When Ca8Mn5Ti3O24 (P4/mmm, #123) is calculated with r²SCAN, the Curie–Weiss temperature is -352 K.
We ran HSE on CaHoCuS3 (Cmcm, #63) (remark: 4f levels left out) and found that its calculated band gap is 2.17 eV.
When CaRh2Ga5 (Immm, #71) is calculated with r²SCAN, the closest Rh–Ga contact distance is 2.40 angstrom and the closest Ca–Ga contact distance is 3.24 angstrom.
We ran r²SCAN on PdSe2 (C2/c) and found that its lattice thermal conductivity along the most conductive direction at 300 K (BTE, r2SCAN) is 11.46 W/mK.
We ran r²SCAN on Ag2BeGeO4 (I-4, #82) and found that its calculated band gap is 1.04 eV.
When Cr2N (P-31m, #162) is calculated with r²SCAN, the Cr 3d partial density of states at the Fermi level per eV per Cr atom is 0.56 and the N 2p partial density of states at the Fermi level per eV per N atom is 0.066.
When AgMg3(CO3)4 (C2, #5) is calculated with r²SCAN and HSE06 (remark: signs depend on the cell's orientation), the piezo constant e14 is -0.01 C m⁻², the piezo constant e16 is 0.08 C m⁻², the piezo constant e21 is 0.18 C m⁻², the piezo constant e22 is 0.17 C m⁻², the piezo constant e23 is 0.24 C m⁻² and the piezo constant e25 is -0.07 C m⁻².
When Ti9ZnAl2 (P4/mmm, #123) is calculated with r²SCAN, the shear modulus of elasticity is 64.7 GPa, the elastic modulus is 162 GPa, the Poisson ratio (ν) is 0.25, the ρ is 4.63 g/cm3, the hydrostatic bulk modulus is 109 GPa and the universal anisotropic index is 0.73.